## Cs$_{2}$RbErO$_{3}$ (space group C2/m)
a model fitted to full electron-phonon transport (PBEsol, on bands fitted to HSE06's) results
optimal orientation-averaged n-type S²σ from a model fitted to full e-ph matrix elements: 1.3 μW/(cm K²)